DFT results

- Ca2NiSn6 [Amm2]: DFT-r2SCAN bandwidth of hyperbolic dispersion 0.00 eV, average interband contribution to Im(ε) in the 800–2500 nm range 33
- MgGa2Se2S2 [R-3m], V(Ga) defect: r2SCAN+rVV10 with HSE06 band edges (remark: further charges may be stable) E_ZPL (hole capture, initial charge 0) 1.40 eV, E_rel (h⁺ capture at q = 0) 1.39 eV
- Ba3Zn2Al4 [C2/m]: DFT-r2SCAN real part of the dielectric function at 633 nm 3.5, imaginary relative permittivity (2nk) at 633 nm 16
- palmierite-type strontium orthovanadate, hole carriers: r2SCAN + SOC maximum S²σ/τ at room temperature 30 ×10¹⁰ W/(m K² s), maximum S²σ/τ at 600 K 40 ×10¹⁰ W/(m K² s), maximum S²σ/τ at 900 K 39 ×10¹⁰ W/(m K² s)